Simulation summary

Crystal, Symmetry, Theory, Result
HfZrTiPd2Ni2As4, "Pm, no. 6", SG4, cell volume (Z = 1) 177.1 Å³
body-centered cubic V, -, PBEsol, cell volume (2 atoms) 25.93 Å³